compound & space group & method & remark & result \\
\hline
silver copper titanium telluride AgCuTiTe$_{3}$ & #12 & HSE06+SOC & - & undoped Seebeck coefficient (best conducting, 300 K) 138 μV/K; undoped Seebeck coefficient (best conducting, 600 K) -4 μV/K; undoped Seebeck coefficient (best conducting, 900 K) 1 μV/K; undoped Seebeck coefficient (second, 300 K) 543 μV/K; undoped Seebeck coefficient (second, 600 K) 258 μV/K; undoped Seebeck coefficient (second, 900 K) 163 μV/K \\
AgSnAsTe3 & P21/m & HSE06+SOC & - & undoped Seebeck coefficient (third, 300 K) -451 μV/K; undoped Seebeck coefficient (third, 600 K) -310 μV/K; undoped Seebeck coefficient (third, 900 K) -248 μV/K \\
copper tantalum oxide CuTaO$_{3}$ & #62 & r²SCAN+SOC & The undoped crystal's own electrons and holes change the coefficient by 10 μV/K or more up to 10¹⁸ per cm³ at 600 K and up to 10²⁰ at 900 K, and the second set's often at heavier doping and lower temperature too. Those values, of which some even have their sign reversed, hang on the gap, and on giving electrons and holes the same relaxation time. r2SCAN usually makes a gap too narrow. HSE06 gives these bands a gap of 2.03 eV; The holes are so heavy that they may hop rather than move in bands, which the calculation assumes & undoped Seebeck coefficient (a, 600 K) -782 μV/K; undoped Seebeck coefficient (a, 900 K) -572 μV/K; undoped Seebeck coefficient (b, 600 K) -700 μV/K; undoped Seebeck coefficient (b, 900 K) -514 μV/K; undoped Seebeck coefficient (c, 600 K) -751 μV/K; undoped Seebeck coefficient (c, 900 K) -554 μV/K \\
Bi$_{2}$OS$_{2}$ & #36 & HSE06+SOC & - & undoped Seebeck coefficient (900 K) -164 μV/K \\
TlPO$_{4}$ & #63 & r²SCAN+SOC & - & undoped Seebeck coefficient (900 K) -610 μV/K \\
zirconium tin sulfide Zr$_{3}$Sn$_{2}$S$_{8}$ & #12 & HSE06+SOC & - & undoped Seebeck coefficient (600 K) 83 μV/K; undoped Seebeck coefficient (900 K) 104 μV/K \\
Sc$_{2}$Se$_{2}$S & #12 & HSE06+SOC & - & undoped Seebeck coefficient (900 K) -128 μV/K \\
chalcopyrite ZnSnP2 & I-42d & r²SCAN+SOC & - & undoped Seebeck coefficient (a, 900 K) -270 μV/K; undoped Seebeck coefficient (c, 900 K) -229 μV/K \\
Cu$_{9}$SbAs$_{2}$S$_{12}$ & #121 & HSE06+SOC & - & undoped Seebeck coefficient (300 K) -128 μV/K; undoped Seebeck coefficient (600 K) -18 μV/K; undoped Seebeck coefficient (900 K) 2 μV/K \\
Ca2In2S5 & P-3m1 & HSE06+SOC & - & undoped Seebeck coefficient (900 K) -636 μV/K \\
barium uranium oxide BaU$_{2}$O$_{7}$ & #141 & r²SCAN+SOC & The holes are so heavy that they may hop rather than move in bands, which the calculation assumes & undoped Seebeck coefficient (a, 900 K) 208 μV/K; undoped Seebeck coefficient (c, 900 K) 291 μV/K \\
bismuth indium sulfide BiInS$_{2}$ & #166 & r²SCAN+SOC & The undoped crystal's own electrons and holes change the coefficient by 10 μV/K or more up to 10²¹ per cm³ at 300 K, up to 10²¹ at 600 K and up to 10²¹ at 900 K, and the second set's often at heavier doping and lower temperature too. Those values, of which some even have their sign reversed, hang on the overlap, and on giving electrons and holes the same relaxation time. r2SCAN can close a real gap. HSE06 gives these bands no gap & undoped Seebeck coefficient (600 K) -3 μV/K; undoped Seebeck coefficient (900 K) -5 μV/K \\
Ag$_{2}$HgGeTe$_{2}$S$_{2}$ & #42 & r²SCAN+SOC & The undoped crystal's own electrons and holes change the coefficient by 10 μV/K or more up to 10¹⁹ per cm³ at 300 K, up to 10²⁰ at 600 K and up to 10²⁰ at 900 K, and the second set's often at heavier doping and lower temperature too. Those values, of which some even have their sign reversed, hang on the overlap, and on giving electrons and holes the same relaxation time. r2SCAN can close a real gap. HSE06 gives these bands a gap of 0.43 eV & undoped Seebeck coefficient (a, 300 K) 64 μV/K; undoped Seebeck coefficient (a, 600 K) 85 μV/K; undoped Seebeck coefficient (a, 900 K) 77 μV/K; undoped Seebeck coefficient (b, 300 K) -85 μV/K; undoped Seebeck coefficient (b, 600 K) -131 μV/K; undoped Seebeck coefficient (b, 900 K) -158 μV/K \\
chalcopyrite LiGaTe$_{2}$ & - & r²SCAN+SOC & - & undoped Seebeck coefficient (900 K) 178 μV/K \\
thorium chromium boride ThCr$_{2}$B$_{6}$ & #71 & r²SCAN+SOC & The undoped crystal's own electrons and holes change the coefficient by 10 μV/K or more up to 10²¹ per cm³ at 300 K, up to 10²¹ at 600 K and up to 10²¹ at 900 K, and the second set's often at heavier doping and lower temperature too. Those values hang on the overlap, and on giving electrons and holes the same relaxation time. r2SCAN can close a real gap & undoped Seebeck coefficient (c, 300 K) -7 μV/K; undoped Seebeck coefficient (c, 600 K) -21 μV/K; undoped Seebeck coefficient (c, 900 K) -26 μV/K \\
Ag6Te2Se & C2/m & r²SCAN+SOC & The undoped crystal's own electrons and holes change the coefficient by 10 μV/K or more up to 10¹⁹ per cm³ at 300 K, up to 10²⁰ at 600 K and up to 10²⁰ at 900 K, and the second set's often at heavier doping and lower temperature too. Those values, of which some even have their sign reversed, hang on the gap, and on giving electrons and holes the same relaxation time. r2SCAN usually makes a gap too narrow. HSE06 gives these bands a gap of 0.07 eV & undoped Seebeck coefficient (best conducting, 300 K) -63 μV/K; undoped Seebeck coefficient (best conducting, 600 K) -43 μV/K; undoped Seebeck coefficient (best conducting, 900 K) -29 μV/K; undoped Seebeck coefficient (second, 300 K) -119 μV/K; undoped Seebeck coefficient (second, 600 K) -81 μV/K; undoped Seebeck coefficient (second, 900 K) -68 μV/K \\